DFT results

NiRh5In6 [P2/m] by DFT (r2SCAN) => real part of the dielectric function at 633 nm -1.1, imaginary permittivity ε″ at 633 nm 14
CrSb3(PO4)6 [R3] by r²SCAN+U (remark: the magnetic order is undecided) => largest local moment 2.43 Bohr magnetons, μ_0M_s 0.08 T, energy advantage of parallel spin alignment over the best alternative arrangement 0.0 meV per magnetic atom
trigonal Ta2N(10-10)/tetragonal SeO2(100) interface by r²SCAN+rVV10 (remark: this method failed a lab check: work of separation) => interfacial work of separation 4.32 J/m²
LuCuS2 [P2/m] by DFT (r2SCAN) => theoretical VBM–CBM gap 1.42 eV
F as an interstitial at the interface of GaAs on Ge(110), 1.46×10¹⁴ per cm² by DFT (r2SCAN) => relative energy of an interstitial in bulk germanium (main interface site as zero) 0.31 eV, E(interstitial at interface) − E(main interface site) 0.00 eV, energy change on moving from the main interface site to an interstitial site in the interior of GaAs 0.12 eV
Ruddlesden–Popper Co3La4O10(010) slab [P2_1/c, monoclinic], terminated by a half layer of O over O, pattern: 2 of 2 that end so by DFT (r2SCAN) => azimuthally averaged tensile surface stress 1.4 N/m
RhMoW [I4mm, tetragonal] by DFT (r2SCAN) => R(450 nm) 63 %, R(550 nm) 62 %, R(633 nm) 64 %, R(650 nm) 64 %
HgAuPd4As [P4/mmm, tetragonal] by DFT (r2SCAN) => electronic density of states N(E_F) with SO coupling 0.20 per eV per atom